formula & symmetry & method & result \\
\hline
Ru$_{2}$SrO$_{6}$ & P-31m & DFT-HSE06 & net moment 0.00 μB per formula unit \\
WBeN$_{2}$ & R3m & DFT-r2SCAN & magnetic moment per formula unit 0.00 μB \\